Simulation summary

Ti2SnO6 (P-31m), gap: HSE06, wavelength: 589, thickness: 500 | an independent-particle absorption spectrum (r²SCAN, shifted to HSE06's gap) | theoretical offset of the absorption edge above E_g 0.70 eV | real refractive index (589 nm) 2.35 | optical birefringence at 589 nm 0.158
Y₆Al₂N (Fm3̄m) | r2SCAN | modulus of elasticity in shear 45 GPa | E 109 GPa
ScInTe₃ (Cmc2₁) | optB88-vdW | electron band mass 0.47 m_0
HfGeSe₃ (Pnma) | r²SCAN+rVV10 and r²SCAN | frequency of the most intense IR-active phonon 118 cm⁻¹ | absolute infrared intensity of the most intense band 486 km/mol | infrared intensity sum 1185 km/mol | highest polar LO phonon frequency 242 cm⁻¹
Sc₆BTe₅ (C2/m) | r2SCAN | incompressibility 60 GPa
NdCuOSe (P4/nmm) | r²SCAN shifted to the HSE06 gap (remark: 4f levels left out) | theoretical E_onset − E_g 0.06 eV | photon energy at which the direct absorption coefficient reaches 10 μm⁻¹ 3.41 eV | α_direct at λ = 589 nm 0.00 per μm | ideal solar cell efficiency for a 0.5 μm thick absorber with direct absorption only 10.0 %
Y₃VO₆ (R3̄) | r²SCAN+U | ratio of bulk to shear moduli (K/G) 6.20 | longitudinal acoustic velocity 6.19 km s⁻¹ | speed of sound (transverse waves) 2.26 km s⁻¹ | Debye sound velocity v_D 2.56 km s⁻¹ | Debye temperature T_D 320 K | κ_min 1.0 W m⁻¹ K⁻¹
Sr₂MnPt₃Sn₄ (P4̄m2) | r2SCAN | unsigned on-site spin magnetic moment (Mn, w/ SOC) 4.02 Bohr magnetons | net spin moment with SOC 3.81 μB per formula unit
Eu₃OsO₇ (Cmcm) | r2SCAN | O 2p electron count per atom (filled states) 4.8 | centre of gravity of the occupied O 2p states with respect to the Fermi energy -3.43 eV
Mg₂Pt₃Cu (Cmmm) | r2SCAN | electric field gradient V_zz at Mg -0.82 ×10²¹ V/m² | asymmetry parameter η of the Mg EFG tensor 0.19 | magnitude of the Mg quadrupole coupling constant 3.96 MHz | highest-frequency Mg NQR line 1.18 MHz | electric field gradient V_zz at Cu -1.57 ×10²¹ V/m² | asymmetry parameter η of the Cu EFG tensor 0.54
Ba₂Ca₃Rh₂ (C2/m) | r2SCAN | Ba 5d contribution to N(E_F) in states per eV per Ba atom 0.64 | Ca 3d contribution to N(E_F) in states per eV per Ca atom 0.31 | Rh 4d contribution to N(E_F) in states per eV per Rh atom 0.23
CdBe₂S₃ (Cmc2₁), (110) surface | r2SCAN | E_surf 0.53 J/m2
ScRh4ZnIn2 (P4/mmm) | r2SCAN | ⟨V_Bader⟩(Sc) 9.7 Å3 | ⟨V_Bader⟩(Rh) 18.4 Å3 | ⟨V_Bader⟩(Zn) 11.6 Å3 | ⟨V_Bader⟩(In) 14.9 Å3
Ca₂Fe₇O₁₁ (C2/m) | r2SCAN | net magnetic moment μ 0.00 Bohr magnetons per atom
La₄RuAg (C2/c) | r2SCAN | La 5d contribution to N(E_F) in states per eV per La atom 1.15 | La 4f contribution to N(E_F) in states per eV per La atom 0.094 | Ru 4d contribution to N(E_F) in states per eV per Ru atom 0.21 | Ag 4d contribution to N(E_F) in states per eV per Ag atom 0.060
GeSi₂O₆ (C2/c), substitutional P on the Si site (PSi) | DD-RSH-CAM | transition level ε(+/-) measured from the VBM 7.64 eV | transition level ε(+/-) measured down from the CBM 2.19 eV
Ba3SrSi2O8 (P-3m1) | r2SCAN (remark: has imaginary modes) | optical permittivity ε_opt 3.25 | refractive index n 1.80 | optical birefringence 0.051 | reflectivity below the band gap 0.082 | electronic dipole polarizability 22.9 Å³ per formula unit | highest polar LO phonon frequency 1054 cm⁻¹
ZnMnScS₄ (Imma), at T = 300 K | r2SCAN (remark: metallic, and in good metals electrons carry most of the heat; the lattice part leaves out scattering by electrons, so may be too high) | lattice thermal conductivity (κ_l) along [100] 5.9 W m⁻¹ K⁻¹ | lattice contribution to the b-axis thermal conductivity 5.2 W m⁻¹ K⁻¹ | κ_lat (c axis) 5.2 W m⁻¹ K⁻¹
CdI2-type SiS2 (P-3m1), electrons | HSE06 + spin-orbit coupling | Seebeck coefficient (1e+18 cm⁻³ doping, 900 K) -702 μV K⁻¹ | Seebeck coefficient (1e+19 cm⁻³ doping, 900 K) -503 μV K⁻¹ | Seebeck coefficient (1e+20 cm⁻³ doping, 900 K) -306 μV K⁻¹ | Seebeck coefficient (1e+21 cm⁻³ doping, 900 K) -118 μV K⁻¹
NaBaAuSnS₄ (I4̄) | r²SCAN+rVV10 | shortest Sn–S bond length 2.40 angstrom | shortest Au–S bond length 2.54 angstrom | shortest Na–S bond length 2.73 angstrom | shortest Ba–S bond length 3.31 angstrom
marcasite-type RuTe2 (Pnnm), Te vacancy | r²SCAN with HSE06 band edges (remark: further charges may be stable) | unpaired-electron count n_unp at a net charge of -1 1 | unpaired-electron count n_unp at a net charge of -2 0.00
rock-salt TiN (Fm-3m), (100) surface | r2SCAN | meta-GGA (r2SCAN) adsorption energy for *N 1.05 eV
ordered SnSe₀.₅Te₀.₅, 2D form, strained -1.2% along both in-plane axes | r²SCAN-L | theoretical direct gap E_g,dir 0.715 eV
ordered Ba₀.₅Ca₀.₅CuZn (P3̄m1) | r2SCAN | unscreened Drude ħω_p 4.57 eV | minimum unscreened plasma energy over polarizations 2.32 eV | lowest plasmon energy ħω_pl 10.52 eV | −ε_1/ε_2 at 633 nm 0.80 | solar absorptivity of the opaque material 31 % | luminous transmittance of a 10 nm thick film 34 %
AlCrNbO6 (P42nm) | r²SCAN+U shifted to the HSE06 gap | refractive index in the long-wavelength limit 2.50 | optical permittivity ε_opt 6.26 | real refractive index (589 nm) 2.89 | optical birefringence (λ → ∞) 0.010 | optical birefringence at 589 nm 0.309 | photon energy at which the direct absorption coefficient reaches 1 μm⁻¹ 1.67 eV
gamma-Ni₃₁Si₁₂ | r²SCANh | G_iso 75.2 GPa | Young's modulus (isotropic average) 203 GPa | orientation-averaged Poisson's ratio 0.352 | elastic modulus C11 343 GPa | elastic modulus C12 188 GPa | elastic modulus C13 168 GPa [expt.: Ni31Si12 (P321): Young's modulus 177 GPa (average for polycrystalline thin film)]
Na₂In₂GeS₆ (Cc) | r²SCAN+rVV10 | modulus of elasticity in shear 10.5 GPa | E 27.7 GPa | Poisson's ratio ν 0.32 | ρ_calc 3.27 g/cm³ | bulk modulus B 23.5 GPa | Ranganathan–Ostoja-Starzewski anisotropy index 1.3 [expt.: density 3.255 g/cm³ (monoclinic, from X-ray cell)]
CaSn (I4/mmm) | r2SCAN | bulk resistivity times mean free path along the axis where the product is largest 51.5 ×10⁻¹⁶ Ω m²
Sr₂ZnGa₃Al₄ (P4̄m2) | PET-OMAD-S (machine-learned potential) | G_H 23.76 GPa | Hill-averaged Young's modulus 62.15 GPa | elastic modulus C11 82.82 GPa | elastic modulus C12 36.68 GPa | elastic modulus C13 35.91 GPa | elastic modulus C33 104.5 GPa
Sc6SbAs2Se3 (C2/m) | r2SCAN | E_f -1.65 eV atom⁻¹
Zr₄C₃ (C2/m) | r2SCAN | modulus of elasticity in shear 126 GPa | E 304 GPa | Poisson's ratio ν 0.21 | ρ_calc 6.33 g/cm³ | bulk modulus B 174 GPa | Ranganathan–Ostoja-Starzewski anisotropy index 0.02
MgAlF5·2H2O (Imma) | r2SCAN | electric field gradient V_zz at Mg -0.37 ×10²¹ V/m² | asymmetry parameter η of the Mg EFG tensor 0.52 | magnitude of the Mg quadrupole coupling constant 1.76 MHz | highest-frequency Mg NQR line 0.505 MHz | electric field gradient V_zz at Al 1.38 ×10²¹ V/m² | asymmetry parameter η of the Al EFG tensor 0.08